Simulation summary

At the r2SCAN+rVV10 with HSE06 band edges level, a Se_{Hg} center in HgCd3Se4 [P-43m] shows a number of unpaired electrons (q = +2) of 0.00, a number of unpaired electrons (q = +1) of 1 and a number of unpaired electrons (q = 0) of 0.00.
At the LAK level, ZrNbMn4 [P-3m1] shows a near-EF spin polarization of -15.15 % and a maximum site-projected spin moment of 3.482 μ_B.
According to r2SCAN shifted to the HSE06 gap, Cs2Zn3NpF12 [R-3m] has a threshold energy for direct absorption of 1 per micrometer of 6.34 eV, a calculated excess of the optical onset over the energy gap of 2.24 eV, a threshold energy for direct absorption of 10 per micrometer of 8.18 eV, an absorption coefficient at 589 nm from direct transitions of 0.00 per μm and an ideal solar conversion efficiency of a 0.5 micron thick PV cell without phonon-assisted absorption of 0.0 %.
According to PBEsol, LaBiRuAlO6 [R3] has an electronic DOS in a window of about ±0.4 eV centered on the Fermi energy of 0.399 states/eV per atom, a near-EF spin polarization of -55.57 %, a Voigt–Reuss–Hill shear modulus of 64.29 GPa, an aggregate Young's modulus Y (VRH) of 172.7 GPa, a maximum zone-centre vibrational frequency of the computational cell of 705.1 cm⁻¹ and a maximum site-projected spin moment of 0.609 μ_B.
According to r2SCAN with HSE06 band edges, a Pd_{i} center in MgO has a ZPL energy for electron capture by the +1 charge state of 3.42 eV.
At the r2SCAN level, BaCuO2Cl [Cmcm] shows an electron effective mass m* of 1.90 m_e.
According to r2SCAN, BaLa2In2 [P4/mbm] has a ρλ product along the least favorable axis of 42.4 ×10⁻¹⁶ Ω m² and a transport spin polarization of -1 %.
According to r2SCAN, LaSc4Mg5 [P4/mmm] has a 5d orbital population per La atom (occupied states) of 2.8, a mean energy of the filled lanthanum 5d states measured from the Fermi level of -1.08 eV, a 4f orbital population per La atom (occupied states) of 0.1, a mean energy of the filled lanthanum 4f states measured from the Fermi level of -0.62 eV, a 3d orbital population per Sc atom (occupied states) of 2.1 and a mean energy of the filled scandium 3d states measured from the Fermi level of -0.88 eV.
At the r2SCAN level, zircon (ZrSiO4) (-1% equibiaxial strain in (110)) shows a unit cell dimension a of 6.630 angstrom, a unit-cell parameter c of 5.936 angstrom, a ρ_calc of 4.667 g/cm^3, an average nearest-neighbor distance ⟨dNN⟩ of 1.706 angstrom, a shortest center-to-vertex distance in the O coordination polyhedron of 1.620 angstrom and a distance from oxygen to the furthest atom in its first coordination sphere of 1.620 angstrom. In the lab, unstrained ZrSiO4 (tetragonal, I41/amd) shows a density of 4.56 g/cm³ (293 K). In the lab, unstrained ZrSiO4 (zircon, I41/amd) shows a = 6.58, c = 5.93 Å.
At the r2SCAN+U level, Nd2Mo2O7 [I4_1/a] shows a vibrational free energy at 50 K of 61 meV/atom, a vibrational free energy at 100 K of 59 meV/atom, a vibrational free energy at 200 K of 49 meV/atom, a vibrational free energy at 298 K of 31 meV/atom, a vibrational free energy at 600 K of -60 meV/atom and a vibrational free energy at 1000 K of -238 meV/atom.
At the r2SCAN level, IrAsSe [Pca21] (at 600 K) shows a percentage ratio of third-order to harmonic forces under classical thermal sampling of 14, a percentage contribution of four-phonon processes to the scattering of heat-carrying phonons of 4 and a 100 × κC/(κP + κC) of 1.
At the HSE06 level, CuGaGeTe4(001) [I-4] (outermost layer 2 Te, subsurface CuGe, from the bulk band edges) shows a surface IP of 5.25 eV.
According to r2SCAN, ScMo2N3(20-21) [P6_3/mmc] has a surface energy per unit area of 1.43 J/m2.
At the r2SCAN+rVV10 level, La2O2S(0001) on top of Sc2O2S(0001) shows a separation work of 0.954 J/m2, a shortest interfacial contact distance of 2.02 angstrom and an interface dipole Δ of -1.15 eV.
At the r2SCAN level, TmNbO4 [C2/c] (temperature: 300 K) shows a median free path of the heat carriers of 21 nm, a median heat-carrier speed of 2.9 km s⁻¹ and a τ_median of heat-conducting phonons of 6.0 ps.
According to r2SCAN, Ni2RhPd [P4/mmm] has a local magnetic moment on Ni of 0.98 μ_B, a local magnetic moment on Rh of 0.97 μ_B and a local magnetic moment on Pd of 0.32 μ_B.
According to DD-RSH-CAM, a Va_{P} center in ZnAlPSe [R3m] (remark: further charges may be stable) has an E(+3/+1) - E_VBM of 0.90 eV, an E_CBM - E(+3/+1) of 2.31 eV, an E(+1/0) - E_VBM of 1.79 eV, an E_CBM - E(+1/0) of 1.43 eV, an E(0/-1) - E_VBM of 1.88 eV and an E_CBM - E(0/-1) of 1.33 eV.
According to r2SCAN, KCuPO4 [Cmce] (temperature: 600 K) has a median heat-carrier speed in the most thermally conductive direction of 2.3 km s⁻¹ and a κ-weighted median phonon lifetime for transport along the most conductive direction of 2.1 ps.
At the r2SCAN level, LiBaSbS3 [Pbam] shows a phonon MFP at 50% of cumulative κL at room temperature from the Boltzmann transport equation with r2SCAN of 26.4 nm and a fractional four-phonon contribution to the inverse lifetime of heat-carrying phonons at room temperature from Boltzmann transport theory at the r2SCAN level of 6.3 %.
According to r2SCAN+SOC, Zr3Ta3In2 [I4mm] has a calculated energy gap of 0.00 eV.
At the PBEsol level, HfMn2AsP [P4/nmm] shows a volume of 13.7 Å³/atom.
According to r2SCAN, Mg8Ni3Mn2O13(-211) [P1] has a surface energy per unit area of 1.02 J/m2.
According to r2SCAN with HSE06 band edges, a N_{S} center in Zn8Se7S [F-43m] (at the chemical potential limit most favorable to the defect) has a defect formation energy at the valence band maximum (q = +1) of 3.22 eV, a defect formation energy at the valence band maximum (q = 0) of 2.75 eV and a defect formation energy at the valence band maximum (q = -1) of 2.87 eV.
According to r2SCAN, SrY2IrO6 [P21/c] has a modulus of rigidity (G) of 52.0 GPa, a Young's modulus E of 137 GPa, a lateral contraction ratio ν of 0.31, a ρ_calc of 6.69 g/cm^3, a bulk modulus B of 113 GPa and a universal elastic anisotropy index of 0.58.